Calculations on Na5S6SbSe2W [Pm, monoclinic] with r2SCAN yield a calculated band gap Eg of 1.72 eV.
Calculations on Hg2MgPd5 [I4/mmm, tetragonal] with r2SCAN yield a bulk modulus K of 136 GPa.
With r2SCAN+rVV10, we obtain for AgCl5Cs2 [I4mm, tetragonal] an energy above the hull (EAH) of 59 meV atom⁻¹, a cohesive energy of the solid of 2.86 eV per atom and a density ρ of 3.56 g/cm^3.
With r2SCAN, we obtain for Li3PaS4 [P2/c] a ΔHf of -1.69 eV per atom.
With r2SCAN, we obtain for the (041) surface of MoBe [Cmcm] a WF of 4.50 eV.
Calculations on Hf3ZrO8 [P-1] with r2SCAN yield an rms displacement u_rms of Hf along [100] at T = 298 K of 0.053 angstrom, an RMS atomic displacement (Hf, b axis, 298 K) of 0.052 angstrom, a √⟨u_c²⟩ of Hf at 298 K of 0.051 angstrom, an rms displacement u_rms of Zr along [100] at T = 298 K of 0.054 angstrom, an RMS atomic displacement (Zr, b axis, 298 K) of 0.053 angstrom and a √⟨u_c²⟩ of Zr at 298 K of 0.052 angstrom.
With HSE06, we obtain for ScTe2Tl [R3m, rhombohedral] a volume of 32.0 Å³ per atom.
With r2SCAN, we obtain for Fe3Si2Sr [P63/mmc, hexagonal] an imaginary part of the dielectric constant due to interband transitions at 3 eV of 9.4 and an imaginary part of the dielectric constant due to interband transitions at 5 eV of 5.4.
Calculations on CsH4K2Rb [I4/mmm, tetragonal] with r2SCAN+rVV10 yield a CBM effective mass of 0.54 m_0.
With r2SCAN with HSE06 band edges, we obtain for Ga-site Mg in GaInO3 II (at the defect's most favorable μ limit) a formation energy (EF = Eg/2) of 1.44 eV.
With r2SCAN+rVV10, we obtain for Ag3CsRb2Sb2 [R-3m, rhombohedral] an electron effective mass mn* (density of states) of 0.35 m_0, an effective conduction band density of states (300 K) of 5.2e+18 cm^-3, a spacing of the two lowest CBs of 0.66 eV, a mh* of 0.76 m_0, a DOS effective mass m*_DOS (holes) of 3.8 m_0 and an effective valence band density of states (300 K) of 1.9e+20 cm^-3.
Calculations on Br4I2K2Tc [C2/m, monoclinic] with r2SCAN+rVV10 yield an electric field gradient Vzz at K of 0.21 ×10²¹ V/m², an asymmetry parameter of the electric field gradient at K of 0.20, a magnitude of e²qQ/h at the K site of 0.303 MHz, a highest-frequency K NQR line of 0.152 MHz, an electric field gradient Vzz at Tc of 1.39 ×10²¹ V/m² and an asymmetry parameter of the electric field gradient at Tc of 0.00.
Calculations on CaIn4O8Sc [R3m, rhombohedral] with r2SCAN yield an optical absorption per unit volume of a small spherical particle in water between 400 and 700 nm of 5.1 μm²/μm³ and an optical absorption per unit volume of a small spherical particle in water between 700 and 1350 nm of 11 μm²/μm³.
Calculations on Ba2AgMg [Amm2] with MS-PBEl yield a volume of 41.6 Å³ per atom.
With r2SCAN+rVV10 shifted to the HSE06 gap, we obtain for Ba2CaSe3 [Fddd, orthorhombic] a refractive index in the long-wavelength limit of 2.22, an electronic part of the relative permittivity (εel) of 4.95, a real refractive index (589 nm) of 2.35, a Δn (long-wavelength limit) of 0.005, an optical birefringence at 589 nm of 0.008 and a direct absorption edge (α = 1 μm⁻¹) of 3.06 eV.
With r2SCAN, we obtain for Ge2O5Sr [P-1, triclinic] a Sr root mean square displacement (1D RMSD) at 0 K of 0.039 angstrom, a Ge root mean square displacement (1D RMSD) at 0 K of 0.034 angstrom and an O root mean square displacement (1D RMSD) at 0 K of 0.054 angstrom.
With r2SCAN with HSE06 band edges, we obtain for Ca-site Li in BaCaGa4O8 [Imm2, orthorhombic] (at the defect's most favorable μ limit) a formation energy at the VBM for charge state +1 of 1.74 eV, a formation energy at the VBM for charge state 0 of 2.94 eV and a formation energy at the VBM for charge state -1 of 4.29 eV.
Calculations on GeMn4Se8 [R-3m, rhombohedral] with r2SCAN yield a band center ε_4p − EF of occupied Se states of -3.19 eV.
Calculations on GaIrS [Pmn21, orthorhombic] with r2SCAN (remark: signs depend on the cell's orientation) yield a d33 coefficient for second-harmonic generation of -310 pm/V, a d32 coefficient for second-harmonic generation of 50.8 pm/V and a d31 coefficient for second-harmonic generation of -48.6 pm/V.
Calculations on Au4LaMgSc2 [R-3m, rhombohedral] with r2SCAN yield a volume of 21.4 Å³ per atom.
Calculations on As2Ba [C2/c, monoclinic] with HSE06 yield a frequency of the lowest Γ-point optical mode (negative values denote imaginary frequencies) of 40.49 cm-1.
With PBEsol, we obtain for CoHf2Sn3 [Cmmm, orthorhombic] a volume of 22.5 Å³ per atom.
Calculations on CoMnS2 [P-4m2] with GW (G0W0@HSE06) yield a calculated band gap Eg of 1.58 eV.
Calculations on Fe2ScZr [P4/mmm, tetragonal] with r2SCAN with spin–orbit coupling yield a MAE density of 0.17 MJ/m³, a magnetic hardness parameter √(K/(μ₀M_s²)) of 1.04, a theoretical (BH)_max of 40 kJ/m³ and a magnetization due to electron spin of 0.45 T.
Calculations on NbPdTi [P-3m1, trigonal] with r2SCAN yield an average net Bader charge per Ti atom of 1.07 e, an average net Bader charge per Nb atom of 0.14 e and an average net Bader charge per Pd atom of -1.21 e.
Calculations on GeNi2Pt8 [C2/m, monoclinic] with r2SCAN yield a Fermi-level DOS including spin-orbit effects of 0.76 per eV per atom.
With PBEsol+DMFT, we obtain for KVF2Cl2 [P4/mmm] a calculated band gap Eg of 1.78 eV.
With MVS, we obtain for CaO3V [Cmcm, orthorhombic] a magnetic moment per atom of 0.20 μB/atom.
Calculations on neutral Mg on the Y site in MgNY3 [Pm-3m, cubic] (calculated in a cell of 40 atoms) with AM05 yield a density of states within about 0.4 eV of the Fermi energy of 0.851 states/eV per atom.
Calculations on In6NiRh5 [P2/m, monoclinic] with r2SCAN yield a second-order elastic constant C11 of 265 GPa, a second-order elastic constant C12 of 127 GPa, a second-order elastic constant C13 of 98.9 GPa, a second-order elastic constant C22 of 245 GPa, a second-order elastic constant C23 of 123 GPa and a second-order elastic constant C33 of 269 GPa.
Calculations on amorphous Y0.8Sr0.2O1.2N0.13 on SiGe3 with r2SCAN (remark: a learned potential made the glass; this method failed its lab check) yield a ρ (insulator) of 4.750 g/cm^3 and an insulator ε∞ of 3.904.
With r2SCAN+rVV10, we obtain for hexagonal boron nitride (0001) covered by LaMg3 (100), fit 2 a shortest film–substrate distance of 3.39 angstrom and an interface dipole of 1.00 eV.